DFT results

Co1 La1 Si3 [I4mm]; r2SCAN meta-GGA; highest phonon frequency: 361 cm-1; mean phonon frequency: 229 cm-1; Debye temperature of the mean phonon frequency: 439 K; widest phonon gap: 16 cm-1; zero point energy: 42.6 meV/atom; isochoric specific heat at 298 K: 0.395 J/(g K)